Hf8CoSi3 in P422 / r2SCAN / formation energy -0.60 eV per atom